Calculated properties

At the BLYP level, MgTaPt6 (P4/mmm) shows a unit cell volume (Z = 1) of 133.2 Å³.